| Formula | Symmetry | Case | Theory | Remark | ΔHf [eV per atom] | experiment |
|---|---|---|---|---|---|---|
| Ba2V4Te3O18 | C2/c | - | vdW-DF3-opt2 | - | -2.26 | - |
| MgCdHg2Te4 | P4mm | - | DFT (r2SCAN) | - | -0.35 | - |
| rhombohedral GaIn3S4 | No. 160 | - | r2SCAN+D3(BJ) | - | -0.75 | - |
| ScTi3N4 | Cmmm | - | DFT (r2SCAN) | - | -1.99 | - |
| Cs2Li2BaI6 | C2/m | - | r2SCAN+rVV10 | - | -1.64 | - |
| orthorhombic AgHg2S4Tl | No. 31 | - | r2SCAN+rVV10 | - | -0.20 | - |
| Zr4Ti4CuAg3 | I4mm | - | AM05 | doubtful: it includes the strain energy of another functional's geometry | -0.05 | - |
| tetragonal Al3Cu2PdRhZn | No. 129 | - | DFT (r2SCAN) | - | -0.59 | - |
| B0.923Al0.077As | F-43m | random alloy | DFT (r2SCAN) | - | -0.08 | - |
| tetragonal BBaNO2PdSr2 | No. 129 | - | r2SCAN+rVV10 | - | -1.96 | - |
| tetragonal CaCs2EuSb2 | No. 115 | - | r2SCAN+rVV10 | - | -1.00 | - |
| trigonal SSe3SnTa | No. 156 | - | BEEF-vdW | doubtful: it includes the strain energy of another functional's geometry | -0.53 | - |
| monoclinic Ca2MnN3 | No. 15 | - | DFT (r2SCAN) | - | -0.98 | - |
| monoclinic CsO2Sb | No. 15 | - | DFT (r2SCAN) | - | -1.64 | - |
| tetragonal Hf4NiRh | No. 97 | - | DFT (r2SCAN) | - | -0.45 | - |
| tetragonal AsPU | No. 129 | - | DFT (r2SCAN) | - | -0.96 | - |
| monoclinic C3GaGe2NSi | No. 6 | - | DFT (PBEsol) | - | 0.00 | - |
| tetragonal As6B7N | No. 119 | - | DFT (r2SCAN) | - | 0.01 | - |
| orthorhombic Au5Mg2Zn | No. 55 | - | DFT (r2SCAN) | - | -0.41 | - |
| tetragonal Ag3GaGe4Sr2 | No. 115 | - | DFT (r2SCAN) | - | -0.32 | - |
| Pb2TiO5 | Pbam | - | r2SCAN+rVV10 | - | -1.94 | - |
| orthorhombic Pt5Re | No. 65 | - | DFT (PBEsol) | - | -0.04 | - |
| triclinic InNaSb | No. 1 | - | DFT (PBEsol) | - | -0.24 | - |
| monoclinic CaFeO6Si2 | No. 15 | - | hybrid DFT (HSE06) | - | -2.76 | formation enthalpy = -2839.9 kJ/mol (hedenbergite, 298.15 K) |